With DFT (r2SCAN), we obtain for NiSiAsO (P4/nmm) an As-site V_zz of -12.8 ×10²¹ V/m², an arsenic electric field gradient (EFG) asymmetry parameter of 0.00, a size of the As NMR quadrupolar coupling C_Q of 96.4 MHz, a highest-frequency As NQR line of 48.2 MHz, an O-site V_zz of -0.17 ×10²¹ V/m² and an oxygen electric field gradient (EFG) asymmetry parameter of 0.00. With r2SCAN+rVV10, we obtain for PuNaCsBr6 (P-31c) a total magnetic moment per atom of 0.44 Bohr magnetons per atom. With hybrid DFT (HSE06), we obtain for ScTi2O5 (Cc) a highest Ti on-site moment magnitude within atom-centered spheres of 0.64 μ_B. With DFT (r2SCAN), we obtain for La2Ni2Ge3 (Cmcm) a Ni-site V_zz of -2.08 ×10²¹ V/m², a nickel electric field gradient (EFG) asymmetry parameter of 0.18, a size of the Ni NMR quadrupolar coupling C_Q of 8.16 MHz and a highest-frequency Ni NQR line of 4.10 MHz.